DFT results

Cu7Ge (Fm-3m) was studied in r2SCAN meta-GGA, where its atomic volume equals 11.9 Å³/atom.